Computed values

ordered Ni4Sn0.5Ge0.5 [C2/m] by DFT-PBEsol → cell volume (20 atoms) 252.7 Å³
ZrTi2TaN4 [P4mm] by DFT-PBE → cell volume (8 atoms) 84.90 Å³
Pd4Cu3Sn [I4/mmm] by PET-MAD-S 1.6 (machine-learned potential) → cell volume (16 atoms) 228.6 Å³
Sr2AlH7 [C2/c] by DFT-r2SCAN → cell volume (80 atoms) 953.6 Å³, volume per atom 11.92 Å³
CsRb2Ag3BiSb [R3m] by DFT-PBEsol → cell volume (hexagonal axes) 811.9 Å³, number of formula units Z 3, volume per atom 33.83 Å³
Sb3S4 [C2/m] by r2SCAN+rVV10 → cell volume (28 atoms) 752.4 Å³
HfZrNb3CN4 [Imm2] by SevenNet-0 (machine-learned potential) → cell volume (Z = 2) 232.6 Å³
NaAg2InCl6 [R3] by r2SCAN+rVV10 → cell volume (hexagonal axes) 709.8 Å³, number of atoms in the cell 30
RuSi [F-43m] by DFT-PBEsol → cell volume (Z = 4) 145.6 Å³
Sc2PSbO8 [Cmmm] by DFT-PBEsol → cell volume 255.6 Å³, number of formula units Z 2, volume per atom 10.65 Å³
Ca3Sc3Sn2TaO14 [P321] by MACE-MPA-0 (machine-learned potential) → cell volume 331.8 Å³, number of formula units Z 1
γ-GaSe [R3m] by rev-vdW-DF2 → cell volume (hexagonal axes, Z = 6) 300.2 Å³
CrSi [P213] by DFT-HSE06 → cell volume 101.3 Å³, number of formula units Z 4, volume per atom 12.66 Å³
SnW3S7Te [P3m1] by r2SCAN+D3(BJ) → cell volume (Z = 1) 238.1 Å³, volume per atom 19.84 Å³
MgYAuIn [F-43m] by PET-OMat-S (machine-learned potential) → cell volume (16 atoms) 357.9 Å³
AlB3PNAs2 [Cm] by r2SCAN+SOC → cell volume 204.7 Å³, number of formula units Z 2